We ran DFT (r2SCAN) on fluorite-type niobium dihydride and found that its energy of formation is -0.27 eV per atom.

When Ti2MnRh (No. 123) is calculated with DFT (r2SCAN), the energy of formation is -0.58 eV per atom.

When NiSc2O5 (No. 60) is calculated with r2SCAN+U, the energy of formation is -2.66 eV per atom.

When Ga4AlPSb4 (No. 160) is calculated with OFR2 (remark: doubtful: it includes the strain energy of another functional's geometry), the energy of formation is -0.20 eV per atom.

When lanthanum niobate (LaNbO4) (No. 15) is calculated with r2SCAN+rVV10, the energy of formation is -3.47 eV per atom.

We ran optB88-vdW on Sb3AsTe3 (No. 6) (remark: doubtful: it includes the strain energy of another functional's geometry) and found that its energy of formation is -0.05 eV per atom.

We ran TM on Y4CdPdAg2 (No. 129) (2 + 2 superlattice) (remark: doubtful: it includes the strain energy of another functional's geometry) and found that its energy of formation is -0.40 eV per atom.

When InAlHfO5 (No. 10) is calculated with r2SCAN+rVV10, the energy of formation is -3.03 eV per atom.

When Ba2BiGa11O20 (Cm) is calculated with DFT (r2SCAN), the energy of formation is -2.19 eV per atom.

When Ti6Nb2VZn3 (Cmmm) is calculated with DFT (r2SCAN), the energy of formation is -0.09 eV per atom.

We ran DFT-PBEsol on Y3PTe2 (No. 164) and found that its energy of formation is -1.53 eV per atom.

When Ca2YSe3 (No. 164) is calculated with r2SCAN+rVV10, the energy of formation is -2.23 eV per atom.

We ran PET-OMAD-S (machine-learned potential) on K2Cu (P6/mmm) and found that its energy of formation is 0.55 eV per atom.

When CrFeSi (Cmmm) is calculated with DFT (r2SCAN), the energy of formation is -0.11 eV per atom.

We ran PET-MAD-S 1.6 (machine-learned potential) on ZnAt2 (No. 122) and found that its energy of formation is -0.71 eV per atom.

When Ti8N7 (No. 12) is calculated with DFT (r2SCAN), the energy of formation is -1.88 eV per atom.

When Fe5Co3 (No. 139) is calculated with hybrid DFT (HSE06), the energy of formation is -0.32 eV per atom.

We ran r2SCANh on ThZnAsN (No. 129) and found that its energy of formation is -1.36 eV per atom.

When La2Ni4CuSb3 (No. 115) is calculated with DFT (r2SCAN), the energy of formation is -0.66 eV per atom.

We ran r2SCAN+rVV10 on As2Te2S (No. 166) and found that its energy of formation is -0.04 eV per atom.

When BaCuTeF (No. 129) is calculated with SCAN, the energy of formation is -2.12 eV per atom.

When HfV2S6 (No. 162) is calculated with DFT (LDA) (remark: doubtful: it includes the strain energy of another functional's geometry), the energy of formation is -1.17 eV per atom.

We ran DFT (r2SCAN) on Y4CSe (No. 10) and found that its energy of formation is -0.85 eV per atom.

When IrCo2GeSi2 (No. 38) is calculated with hybrid DFT (HSE06) (remark: doubtful: it relaxed to a cell whose proportions differ from the given one's by over 8%), the energy of formation is -0.23 eV per atom.